Calculated properties

1. monoclinic N3OTi8 (space group C2/m): PBEsol cell volume V 288.5 Å³, number of atoms in the cell 24
2. cubic Fe4PdTa (space group F-43m): PBEsol unit cell volume 293.5 Å³, number of formula units Z 4, volume per atom 12.23 Å³
3. monoclinic Cs2PbSn (space group C2/c): r2SCAN+rVV10 conventional cell volume 1536 Å³, number of atoms in the cell 32, volume per atom 48.01 Å³
4. MgHg3STe3 (space group R3m): LDA unit cell volume (hexagonal axes, 24 atoms) 746.6 Å³
5. tetragonal HfMnO6Sr2 (space group I4/m): r2SCAN unit cell volume (20 atoms) 244.8 Å³
6. rhombohedral B2CrGaO6 (space group R-3): r2SCAN+U cell volume V (hexagonal axes, Z = 3) 258.9 Å³
7. CuInS2 (space group P63/mmc): PBEsol conventional cell volume 179.7 Å³, number of atoms in the cell 8
8. Li2YScSe2S2 (space group R-3m): r2SCAN unit cell volume (hexagonal axes) 492.5 Å³, number of atoms in the cell 24
9. triclinic As8RuS7Si8 (space group P1): r2SCAN+rVV10 cell volume (Z = 1) 520.1 Å³
10. Zn2InSbO6 (space group R3): r2SCAN cell volume (hexagonal axes) 340.8 Å³, number of formula units Z 3, volume per atom 11.36 Å³
11. monoclinic HfN2Ti2 (space group C2/m): r2SCAN volume of the unit cell 244.8 Å³, number of formula units Z 4, volume per atom 12.24 Å³
12. trigonal C5Si4Ti (space group P3m1): PET-OMat-S (machine-learned potential) unit cell volume 110.6 Å³, number of formula units Z 1, volume per atom 11.06 Å³